DFT results

Task: estimate the r2SCAN result for the (100) surface of BaPtSi3 (I4mm) (4.4 Å film).
Answer: E_vac − E_F 3.4 eV

Q: What does PBEsol give for the (100) facet of ferrotapiolite (FeO₆Ta₂) (9.6-Å-thick slab)?
A: The E_vac − E_F is 5.3 eV.

Task: estimate the r2SCAN result for the (001) facet of AgBa₂Pt (P2₁/m).
Answer: E_vac − E_F 1.9 eV

Task: estimate the PBEsol result for the (010) facet of CaHfSi₂ (Amm2) (4.0-Å-thick slab).
Answer: E_vac − E_F 3.1 eV